Computed values

## AgSc2O2(PO4) (P212121)
r2SCAN+rVV10 results
net magnetic moment: 0.00 μB per formula unit

## DyAl3 (Pm-3m)
MS-B86bl results
remark: other calculations of this phase find no net moment
net magnetic moment: 4.61 μB per formula unit